Calculated properties

We ran HSE06 hybrid DFT on Ga8O5(BO4)(BO3)3 [Cm] and found that its electronic permittivity is 2.90, its refractive index is 1.70, its birefringence is 0.066, its reflectance below the gap is 0.068 and its electronic polarisability is 31.4 Å³ per formula unit. When cubic Ba2BiTaO6 [Fm-3m, #225] is calculated with r2SCAN meta-GGA (remark: has imaginary modes), the electronic permittivity is 5.05, the refractive index is 2.25, the birefringence is 0.000, the reflectance below the gap is 0.148, the electronic polarisability is 21.9 Å³ per formula unit and the highest polar longitudinal frequency is 665 cm-1. When CuBC4N4 [P-43m, #215] is calculated with r2SCAN meta-GGA, the electronic permittivity is 3.12, the ionic permittivity is 0.18, the refractive index is 1.77, the birefringence is 0.000, the reflectance below the gap is 0.077 and the electronic polarisability is 15.4 Å³ per formula unit. When Ca6GaN5 (calcium gallium nitride) [P63/mcm, #193] is calculated with r2SCAN meta-GGA, the electronic permittivity is 5.12, the ionic permittivity is 9.15, the refractive index is 2.26, the birefringence is 0.118, the reflectance below the gap is 0.150 and the electronic polarisability is 28.7 Å³ per formula unit. When TaRuSb (tantalum ruthenium antimonide) [F-43m, #216] is calculated with HSE06 hybrid DFT, the electronic permittivity is 16.2, the refractive index is 4.03, the birefringence is 0.000, the reflectance below the gap is 0.363 and the electronic polarisability is 11.6 Å³ per formula unit. We ran r2SCAN meta-GGA on Tl6Si2O7 [P-3] and found that its electronic permittivity is 4.42, its ionic permittivity is 7.44, its refractive index is 2.10, its birefringence is 0.008, its reflectance below the gap is 0.126 and its electronic polarisability is 41.3 Å³ per formula unit. When cubic ZnZrF6 is calculated with HSE06 hybrid DFT, the electronic permittivity is 2.02, the refractive index is 1.42, the birefringence is 0.000, the reflectance below the gap is 0.030 and the electronic polarisability is 7.94 Å³ per formula unit. When yttrium aluminum garnet (Y3Al5O12) is calculated with r2SCAN meta-GGA, the electronic permittivity is 3.40, the lowest optical vibration at Γ is 120 cm⁻¹ and the highest vibration at Γ, with the longitudinal shift is 867 cm⁻¹. Experiment gives it an electronic permittivity of 3.5 (garnet). We ran HSE06 hybrid DFT on BaLaGaS4 (barium lanthanum gallium sulfide) [P21/m, #11] and found that its electronic permittivity is 5.13, its refractive index is 2.27, its birefringence is 0.086, its reflectance below the gap is 0.150 and its electronic polarisability is 24.8 Å³ per formula unit. When CsLiSi2Te3 [R3c, #161] is calculated with r2SCAN meta-GGA, the electronic permittivity is 6.30, the lowest optical vibration at Γ is -6 cm⁻¹ and the highest vibration at Γ, with the longitudinal shift is 319 cm⁻¹. We ran r2SCAN and HSE06 on Ca2Ru2O7 (calcium ruthenium oxide) [Ima2, #46] and found that its electronic permittivity is 7.44, its ionic permittivity is 29.1, its refractive index is 2.73, its birefringence is 0.228, its reflectance below the gap is 0.215 and its electronic polarisability is 21.7 Å³ per formula unit. We ran r2SCAN meta-GGA on alpha-AgSbS2 [C2/c] and found that its electronic permittivity is 8.28, its ionic permittivity is 6.50, its refractive index is 2.88, its birefringence is 0.329, its reflectance below the gap is 0.234 and its electronic polarisability is 16.4 Å³ per formula unit. Experimentally, it has a size of the birefringence of 0.45 (miargyrite, at 589 nm).